Simulation summary

| crystal | space group | case | functional | mean distance between the dopant and its 4 nearest neighbours [angstrom] | ΔV$_{atom}$/V$_{atom}$ [%] |
|---|---|---|---|---|---|
| Ag$_{3}$PS$_{4}$ | Pmn2$_{1}$ | Bi substitutional on Ag (site 1 of 2), 1 in 12 | DFT-r2SCAN | 2.772 | 2.015 |